Simulation summary

formula, space group, case, theory, remark, result
WNb2S6, "P-6m2, No. 187", -, PBEsol+DMFT, -, Sommerfeld parameter γ 14.733 mJ/(mol K²)
Ca2AuIn8, "P4/mmm, No. 123", -, r2SCAN, -, distance to the convex hull 35 meV per atom; E_coh per atom 2.81 eV atom⁻¹; DOS at EF 0.41 per eV per atom; bare electronic specific heat coefficient γ 10.6 mJ/(mol K²); calculated density 7.17 g/cc; formation energy per atom including spin-orbit coupling -0.380 eV atom⁻¹
amorphous IZO (In:Zn = 68:32), -, -, r2SCAN+rVV10, a learned potential made the glass, vibrational entropy at 300 K 2.75 k_B per atom; zero point energy EZP 58.6 meV per atom
AlNbO3, "P-6m2, No. 187", -, "r2SCAN, quasi-harmonic to first order, at constant pressure, with the electrons' part, if any", -, constant-pressure heat capacity Cp at 300 K computed with the r2SCAN functional 85.0 J/(mol K)
Y4RuPd, "C2/c, No. 15", -, r2SCAN, -, distance to the convex hull 31 meV per atom; E_coh per atom 4.95 eV atom⁻¹; DOS at EF 0.76 per eV per atom; bare electronic specific heat coefficient γ 10.80 mJ/(mol K²); calculated density 6.08 g/cc
beta-MoGe2, I4/mmm, "(100) surface, 6.6 Å film", PBEsol+DMFT, -, Sommerfeld parameter γ 7.602 mJ/(mol K²)
bandylite (Cu[B(OH)4]Cl), -, -, r2SCAN, -, "constant-volume heat capacity (Cv, 50 K) 25 J/(mol K); constant-volume heat capacity (Cv, 100 K) 60 J/(mol K); constant-volume heat capacity (Cv, 200 K) 109 J/(mol K); constant-volume heat capacity (Cv, 298 K) 145 J/(mol K); constant-volume heat capacity (Cv, 600 K) 201 J/(mol K); constant-volume heat capacity (Cv, 1000 K) 230 J/(mol K)"
Rb3V5O14, "P31m, No. 157", -, r2SCAN, -, vibrational entropy at 50 K 73 J/(mol K); vibrational entropy at 100 K 183 J/(mol K); vibrational entropy at 200 K 374 J/(mol K); vibrational entropy at 298 K 526 J/(mol K); vibrational entropy at 600 K 847 J/(mol K); vibrational entropy at 1000 K 1111 J/(mol K)
CsAgCl2, Cmcm, -, r2SCAN+rVV10, -, vibrational entropy at 50 K 42.8 J/(mol K); vibrational entropy at 100 K 91.2 J/(mol K); vibrational entropy at 200 K 152.8 J/(mol K); vibrational entropy at 298 K 190.8 J/(mol K); vibrational entropy at 600 K 259.6 J/(mol K); vibrational entropy at 1000 K 310.4 J/(mol K)
CrPt8Cu2, C2/m, -, r2SCAN, -, distance to the convex hull 35 meV per atom; E_coh per atom 5.34 eV atom⁻¹; DOS at EF 0.87 per eV per atom; bare electronic specific heat coefficient γ 22.5 mJ/(mol K²); calculated density 18.08 g/cc; formation energy per atom including spin-orbit coupling -0.172 eV atom⁻¹
Hf3Zr2P2, "C2/m, No. 12", -, r2SCAN, -, distance to the convex hull 71 meV per atom; E_coh per atom 6.25 eV atom⁻¹; DOS at EF 0.74 per eV per atom; bare electronic specific heat coefficient γ 12.25 mJ/(mol K²); calculated density 9.64 g/cc; formation energy per atom including spin-orbit coupling -0.934 eV atom⁻¹
Y2CrIr3, "R-3m, No. 166", -, r2SCAN, -, distance to the convex hull 0.0 meV per atom; E_coh per atom 6.26 eV atom⁻¹; DOS at EF 0.63 per eV per atom; bare electronic specific heat coefficient γ 8.88 mJ/(mol K²); calculated density 12.61 g/cc; formation energy per atom including spin-orbit coupling -0.743 eV atom⁻¹